L21 GaTaCo₂ by r²SCAN+DMFT at 600 K with a fixed double counting -> magnetic-ion character at the poorer band edge in DMFT, set to 0 if gapless or if a wide band determines the gap 0.00 %, average long-lived magnetic moment of the Co atoms from DMFT 0.42 μB
PdRhSr₆ [No. 38] by r²SCAN+rVV10 -> C44 13.9 GPa, C55 8.6 GPa, C66 14.6 GPa
L10 FeNi [No. 123], indium substituting for nickel, site fraction 1/16 by GGA-PBEsol -> density of states within about 0.4 eV of the Fermi energy 0.825 states/eV per atom, spin polarization P close to the Fermi level -30.15 %, highest spin magnetic moment among all atomic sites 2.575 μB
RuFeBaO₆ [No. 149] by r²SCAN+U -> electric field gradient (EFG) V_zz at barium nuclei 1.85 ×10²¹ V/m², Ba-site field-gradient asymmetry parameter 0.00, size of the Ba NMR quadrupolar coupling C_Q 10.6 MHz, highest Ba NQR frequency 5.29 MHz, electric field gradient (EFG) V_zz at iron nuclei -1.13 ×10²¹ V/m², Fe-site field-gradient asymmetry parameter 0.00
ordered Hf₀.₂₅Ti₀.₇₅N [No. 65] by r²SCAN -> ħω_ph at 50% of cumulative ρ(77 K) 20 meV
Ti3SnO8 [P-4m2] by G0W0 with spin-orbit coupling -> calculated band gap 4.0 eV
Na2UF6 [Immm] by r²SCAN+U shifted to the HSE06 gap -> refractive index n (λ → ∞) 1.49, ε_inf 2.23, index of refraction at 589 nm 1.50, long-wavelength birefringence 0.030, Δn(589 nm) 0.030, constringence 69
AgCuPd₆ [No. 123] by r²SCAN -> free-carrier plasma frequency 6.03 eV, Fermi velocity v_F (rms) 4.39 ×10⁵ m/s, product of resistivity and mean free path 7.55 ×10⁻¹⁶ Ω m², min. plasma freq. 5.93 eV, maximum plasma frequency 6.08 eV, product of resistivity and electron mean free path along the most favourable axis 7.45 ×10⁻¹⁶ Ω m²
Rh₄ScCa [No. 216] by r²SCAN -> Ca 3d PDOS at E_F (states/eV/Ca atom) 0.11, Sc 3d PDOS at E_F (states/eV/Sc atom) 0.26, Rh 4d PDOS at E_F (states/eV/Rh atom) 0.80
Th₂YH₆ [No. 139], spin-orbit: if heavy by the Boltzmann equation for a metal (on r²SCAN's electron-phonon coupling, with PBEsol's spin-orbit correction) -> electron-phonon resistivity ρ_e-ph at T = 300 K 11.81 μΩ·cm, electrical resistivity due to phonon scattering at 300 K in the direction of highest conductivity (r²SCAN plus any spin-orbit coupling correction) 11.40 μΩ·cm, ratio of worst-direction to best-direction resistivity in r2SCAN, after any SOC correction 1.06, r2SCAN electron mean free path at 300 K, including any spin-orbit correction 21.5 nm, electron Drude lifetime τ_D at T = 300 K from r2SCAN, with spin–orbit correction if any 36.8 fs, ρ(300 K) for 8 nm × 8 nm wire (r2SCAN, SOC-corrected where applicable) 23.1 μΩ·cm
CuAt(110) surface [No. 216] by r²SCAN+rVV10 -> valence band maximum below the vacuum level 4.7 eV
ZnCd₂Se₂Te [No. 156] by GGA-PBEsol (remark: without LO-TO splitting) -> highest optical phonon frequency at Γ 216 1/cm
Cu₆WTi₂ [No. 191] by PET-MAD-S 1.6 (machine-learned potential) -> lowest Γ-point phonon frequency excluding acoustic modes (imaginary reported as negative) 46.28 1/cm
double perovskite NbLa₂LiO₆ by HSE -> calculated band gap 5.2 eV
KRbO [No. 131] by r²SCAN -> lowest Γ-point phonon frequency excluding acoustic modes (imaginary reported as negative) 48.75 1/cm
Cd2SSe [P-4m2], +3% biaxial strain in the (110) plane by GGA-PBEsol -> calculated band gap 0.5 eV
Sn₂Ga₄In₅ [No. 12] by r²SCAN -> mean In Bader volume 26.3 Å3, mean Ga Bader volume 20.3 Å3, mean Sn Bader volume 29.9 Å3
Ag₆SrSi₂ [No. 123] by HSE -> bulk modulus K 79 GPa
SiC (silicon carbide) [No. 186], T/K = 600 by r²SCAN -> third-order anharmonic force in classically sampled thermal configurations as a percent of the harmonic force 14, Γ_4ph as a percentage of Γ_total for heat-carrying phonons 3, coherences' conductivity κ_C as a percentage of total lattice thermal conductivity 3
gamma-tin nitride by BEEF-vdW -> enthalpy of formation 0.3 eV per atom
VSnSrF₆ [No. 163] by r²SCAN+SOC -> orbital contribution to the V magnetic moment with spins oriented along the c axis -0.029 μB, m_orb(V) for M ∥ [1 1̄ 0] -0.029 μB
AuAgZnIn [F-43m] by GGA-PBEsol -> lowest Γ-point phonon frequency excluding acoustic modes (imaginary reported as negative) 82.17 1/cm
Ag₂Mg₃Sc [No. 26] by r²SCAN (remark: metallic, and in good metals electrons carry most of the heat) -> B/G 2.68, longitudinal wave velocity 4.38 km/s, shear wave velocity 2.19 km/s, average speed of sound 2.45 km/s, θ_Debye 268 K, minimal lattice thermal conductivity (k_min) 0.66 W/m-K
AlLa₈ [No. 139] by r²SCAN -> product of resistivity and electron mean free path along the least favourable axis 18.9 ×10⁻¹⁶ Ω m²